NbSi (space group Cmcm) was studied in r²SCAN, where its spread of the superconducting gap over the Fermi surface in r2SCAN, with any correction for spin-orbit coupling equals 99 %, its London penetration depth without defects in r2SCAN, with any correction for spin-orbit coupling equals 49 nm, its coherence length without defects in r2SCAN, with any correction for spin-orbit coupling equals 73 nm, its product of λ and the phonons' mean square energy in r2SCAN, with any correction for spin-orbit coupling equals 366 meV² and its logarithmic mean energy of the phonons that couple in r2SCAN, with any correction for spin-orbit coupling equals 12.9 meV.
Mg2In7 (space group P-31m) was studied in r²SCAN, where its spread of the superconducting gap over the Fermi surface in r2SCAN, with any correction for spin-orbit coupling equals 31 %, its London penetration depth without defects in r2SCAN, with any correction for spin-orbit coupling equals 35 nm, its coherence length without defects in r2SCAN, with any correction for spin-orbit coupling equals 290 nm, its product of λ and the phonons' mean square energy in r2SCAN, with any correction for spin-orbit coupling equals 68 meV² and its logarithmic mean energy of the phonons that couple equals 5.4 meV.
Y2AlGe3 (space group Pnma) was studied in r²SCAN, where its spread of the superconducting gap over the Fermi surface in r2SCAN, with any correction for spin-orbit coupling equals 92 %, its London penetration depth without defects in r2SCAN, with any correction for spin-orbit coupling equals 90 nm, its coherence length without defects in r2SCAN, with any correction for spin-orbit coupling equals 98 nm, its product of λ and the phonons' mean square energy in r2SCAN, with any correction for spin-orbit coupling equals 158 meV² and its logarithmic mean energy of the phonons that couple equals 10.7 meV.